Simulation summary

PBEsol+DMFT run on LaRuNiAs2 (P4/nmm, no. 129) finished: electronic specific heat coefficient Cel/T = 8.470 mJ/(mol K²)
PBEsol+DMFT run on Ba2MnN3 (P-1, no. 2), at the lattice parameters of Ca2MnN3 finished: electronic specific heat coefficient Cel/T = 3.894 mJ/(mol K²)
PBEsol+DMFT run on Zr2Nb2CN3 (Imm2) finished: electronic specific heat coefficient Cel/T = 10.008 mJ/(mol K²)
PBEsol+DMFT run on TiWC (Pmn2_1, no. 31) finished: electronic specific heat coefficient Cel/T = 1.263 mJ/(mol K²)
PBEsol+DMFT run on HfTaV2Ge2 (P4mm) finished: electronic specific heat coefficient Cel/T = 6.930 mJ/(mol K²)
PBEsol+DMFT run on LaRuAl (C2/m, no. 12) finished: electronic specific heat coefficient Cel/T = 4.494 mJ/(mol K²)
PBEsol+DMFT run on RhAl3 (Pm-3n) finished: electronic specific heat coefficient Cel/T = 1.608 mJ/(mol K²)
PBEsol+DMFT run on TaTiSi (P4/nmm, no. 129) finished: electronic specific heat coefficient Cel/T = 4.479 mJ/(mol K²)